At the PBEsol level, GePb6C6Sn [R3m] shows a conventional cell volume (hexagonal axes, 42 atoms) of 824.5 Å³ and a volume per atom of 19.63 Å³.

According to r2SCAN, Zr4C3Se [R-3m] has a volume of the conventional unit cell (hexagonal axes) of 356.9 Å³, a number of formula units Z of 3 and a volume per atom of 14.87 Å³.

According to PBEsol, Si4C3Ge [Amm2] has a volume of the unit cell of 201.0 Å³ and a number of atoms in the cell of 16.

At the r2SCAN+rVV10 level, Zn2Ga9AlSiAs2Te11Se2 [P1] shows a volume of the conventional unit cell of 796.3 Å³ and a number of formula units Z of 1.

At the PBE level, Ni2PI [R-3m] shows a conventional cell volume (hexagonal axes) of 198.7 Å³, a number of atoms in the cell of 12 and a volume per atom of 16.56 Å³.

According to r2SCAN, Pd6Au3In [P21/m] has a unit cell volume of 322.8 Å³, a number of atoms in the cell of 20 and a volume per atom of 16.14 Å³.

At the r2SCAN+rVV10 level, NaAuS2 [C2/m] shows a cell volume V (8 atoms) of 177.5 Å³.

At the MACE-MPA-0 (machine-learned potential) level, β-Mg2P2O7 [C2/m] shows a cell volume of 242.0 Å³ and a number of formula units Z of 2.

At the r2SCAN level, TaSiP [P4/nmm] shows a unit cell volume (Z = 2) of 90.48 Å³.

According to r2SCAN+D3(BJ), HfTiVS6 [P312] has a unit cell volume (9 atoms) of 176.5 Å³ and a volume per atom of 19.61 Å³.

According to PBE, Hf3SiO8 [P2/m] has a volume of the unit cell (12 atoms) of 136.3 Å³.

At the MACE-MPA-0 (machine-learned potential) level, D019 Mg3Sn shows a conventional cell volume of 182.2 Å³ and a number of formula units Z of 2.